## Tl2VClF5 (#107)
DFT-r2SCAN results
remark: another spin order may be lower
magnetic moment: 1.00 μB per formula unit

## V6O13 (#12)
vdW-DF3-opt2 results
remark: in its own antiferromagnetic order
total magnetic moment: 0.00 μB/formula unit

## LuScAl2O6 (#73)
DFT-r2SCAN results
net magnetic moment: 0.00 μB/formula unit

## HfNiBi (#216)
DFT (LDA) results
net moment: 0.00 μB per formula unit

## Cu2Sc3GaO8 (R-3m)
DFT-HSE06 results
remark: another spin order may be lower
magnetic moment: 2.00 μB/formula unit

## ZrRuTe (#216)
DFT-r2SCAN results
total spin moment per formula unit: 0.00 μB

## HfTiMn4 (#216)
PBEsol+SOC results
total spin moment: 2.39 μB per formula unit

## Na3AlF6 (#14)
DFT-r2SCAN results
magnetic moment: 0.00 μB per formula unit